Calculated properties

SCAN+rVV10 gives W (space group Im-3m) (-1.5% uniaxial strain along [111]) a computed band gap of 0.00 eV. In experiments on unstrained W (Im-3m), the band gap is 0 eV (a metal, no gap).
HSE06 predicts that C₉H₁₄N₂O₂ (space group No. 4) has a computed band gap of 5.94 eV.